Simulation summary

crystal, symmetry, method, elastic bulk modulus [GPa]
Pb3AgLa5, P6_3/mcm, r²SCAN, 49
Rh2LaSi2, I4/mmm, r²SCAN, 125